Calculated properties

Calculations on a Hᵢ center in SiC (silicon carbide) (P3m1) with hybrid DFT (HSE06) yield a transition level above valence band (+1/-1) of 1.74 eV and a transition level below conduction band (+1/-1) of 0.89 eV.

Calculations on a V_{O} center in AgCuO₂ (C2/m) with hybrid DFT (HSE06) yield a transition level above valence band (0/-1) of 0.36 eV and a transition level below conduction band (0/-1) of 0.53 eV.

Calculations on Ga on Al's site next to Zn on Al's site in wurtzite AlN (P63mc) with DFT (r2SCAN) yield a transition level above valence band (+1/0) of -0.12 eV and a transition level above valence band (0/-1) of 0.58 eV.

With DFT (r2SCAN), we obtain for a Nb_{Hf} center in melt-quenched amorphous HfSiO₄ (mean over sites) (remark: the same calculation in HSE06 failed its lab check; a learned potential made the glass) a transition level above valence band (+1/0) of 3.13 eV and a transition level above valence band (0/-1) of 4.02 eV.

Calculations on a V_{O} center in Cs₃Y(PO₄)₂ (P2₁) (site 2a at 0.43 0.32 0.99) with hybrid DFT (HSE06) (remark: further charges may be stable) yield a transition level above valence band (+2/0) of 2.84 eV and a transition level below conduction band (+2/0) of 3.42 eV.

With hybrid DFT (HSE06), we obtain for Al on Ge's site in Cu2ZnGeTe4 (I-4) a transition level above valence band (0/-1) of 0.02 eV and a transition level below conduction band (0/-1) of 0.53 eV.

With PBE0, we obtain for the (Mg_{Si} + Ga_{Si}) complex in α-quartz silica (P3₂21) (remark: Ga_Si–Mg_Si(-3) may not be converged) a transition level above valence band (-2/-3) of 5.36 eV.

With DFT (r2SCAN), we obtain for Ge on Y's site next to Si on Y's site in cubic Y2O3 (Ia-3) a transition level above valence band (+3/+2) of -0.10 eV, a transition level above valence band (+2/0) of 2.57 eV and a transition level above valence band (0/-2) of 4.18 eV.

Calculations on Zr vacancy in PbZrO3 (Pbam) with r2SCAN with HSE06 band edges (remark: further charges may be stable; The perfect crystal gains by a distortion that a defect or a carrier set off in another calculation, so it is probably unstable at 0 K, and these numbers are for the undistorted form) yield a transition level above valence band (+4/-2) of 0.57 eV, a transition level below conduction band (+4/-2) of 3.29 eV, a transition level above valence band (-2/-4) of 0.76 eV and a transition level below conduction band (-2/-4) of 3.10 eV.

Calculations on a La_{Ta} center in B-tantalum pentoxide with DD-RSH-CAM yield a transition level above valence band (+4/+3) of 1.20 eV, a transition level below conduction band (+4/+3) of 4.51 eV, a transition level above valence band (+3/+2) of 1.66 eV, a transition level below conduction band (+3/+2) of 4.04 eV, a transition level above valence band (+2/0) of 1.92 eV and a transition level below conduction band (+2/0) of 3.79 eV.

With PBE0, we obtain for Hf on In's site next to interstitial O in bixbyite In2O3 (Ia-3) a transition level above valence band (+2/+1) of 0.67 eV and a transition level above valence band (+1/-1) of 2.45 eV.

With hybrid DFT (HSE06), we obtain for Cl on O's site in WO(P2O7) (C2/m) (site 4i at 0.01 0 0.76) (remark: further charges may be stable) a transition level above valence band (+1/0) of 2.70 eV and a transition level below conduction band (+1/0) of 0.89 eV.

Calculations on a V_{N} center in Zr₃O₃N₂ (Cm) (site 2a at 0.56 0 0.36) with DD-RSH-CAM (remark: further charges may be stable) yield a transition level above valence band (+3/+2) of 2.15 eV, a transition level below conduction band (+3/+2) of 2.44 eV, a transition level above valence band (+2/+1) of 2.65 eV and a transition level below conduction band (+2/+1) of 1.94 eV.

Calculations on interstitial Sb in SbO2F (Cc) with r2SCAN with HSE06 band edges (remark: further charges may be stable) yield a transition level above valence band (+5/+4) of 1.08 eV, a transition level below conduction band (+5/+4) of 2.16 eV, a transition level above valence band (+4/+3) of 1.09 eV, a transition level below conduction band (+4/+3) of 2.15 eV, a transition level above valence band (+3/+1) of 2.74 eV and a transition level below conduction band (+3/+1) of 0.50 eV.

With r2SCAN with HSE06 band edges, we obtain for O vacancy in pyrochlore Y2Ge2O7 (Fd-3m) (site 48f at 0.42 0.12 0.12) (remark: further charges may be stable) a transition level above valence band (+2/0) of 3.42 eV, a transition level below conduction band (+2/0) of 1.77 eV, a transition level above valence band (0/-1) of 5.02 eV, a transition level below conduction band (0/-1) of 0.17 eV, a transition level above valence band (-1/-2) of 5.15 eV and a transition level below conduction band (-1/-2) of 0.04 eV.

Calculations on interstitial In in In6TeO12 (R-3) with r2SCAN with HSE06 band edges (remark: further charges may be stable) yield a transition level above valence band (+3/+2) of 2.75 eV, a transition level below conduction band (+3/+2) of 0.12 eV, a transition level above valence band (+2/+1) of 2.81 eV, a transition level below conduction band (+2/+1) of 0.06 eV, a transition level above valence band (+1/0) of 2.86 eV and a transition level below conduction band (+1/0) of 0.01 eV.

With hybrid DFT (HSE06), we obtain for a Ni_{Mg} center in karrooite (magnesium dititanate) a transition level above valence band (+2/+1) of 0.37 eV, a transition level below conduction band (+2/+1) of 4.12 eV, a transition level above valence band (+1/0) of 1.41 eV and a transition level below conduction band (+1/0) of 3.07 eV.

With hybrid DFT (HSE06), we obtain for a Naᵢ center in K₂Na₄Be₂O₅ (P4₂/mnm) a transition level above valence band (+1/0) of 4.00 eV and a transition level below conduction band (+1/0) of 0.14 eV.

Calculations on a F_{Se} center in AgCd₂GaSe₄ (I4̄2m) with r2SCAN+rVV10 with HSE06 band edges yield a transition level above valence band (+1/-1) of 1.25 eV and a transition level below conduction band (+1/-1) of 0.20 eV.

With r2SCAN with HSE06 band edges, we obtain for a V_{Ca} center in CaZnOS (calcium zinc oxysulfide) (P6₃mc) a transition level above valence band (+4/-1) of 1.01 eV, a transition level below conduction band (+4/-1) of 3.03 eV, a transition level above valence band (-1/-2) of 1.31 eV and a transition level below conduction band (-1/-2) of 2.73 eV.

Calculations on the (V_{O} + Ti_{Hf}) complex in ferroelectric orthorhombic hafnium oxide with PBE0 yield a transition level above valence band (+2/+1) of 3.77 eV, a transition level above valence band (+1/-1) of 4.60 eV, a transition level above valence band (-1/-2) of 5.56 eV and a transition level above valence band (-2/-4) of 6.00 eV.

Calculations on O on P's site in β-ZnP2 (P21/c) (site 4e at 0.08 0.74 0.89) with hybrid DFT (HSE06) yield a transition level above valence band (+1/0) of 0.46 eV, a transition level below conduction band (+1/0) of 0.98 eV, a transition level above valence band (0/-1) of 0.97 eV and a transition level below conduction band (0/-1) of 0.47 eV.

Calculations on Mg vacancy in Mg5Se4S (Immm) (site 2a at 0 0 0) with r2SCAN with HSE06 band edges (remark: further charges may be stable) yield a transition level above valence band (+2/-1) of 0.33 eV, a transition level below conduction band (+2/-1) of 2.36 eV, a transition level above valence band (-1/-2) of 0.52 eV and a transition level below conduction band (-1/-2) of 2.17 eV.

With hybrid DFT (HSE06), we obtain for a Hᵢ center in Be₅Te₃Se₂ (I4̄m2) a transition level above valence band (+1/-1) of 0.89 eV and a transition level below conduction band (+1/-1) of 1.77 eV.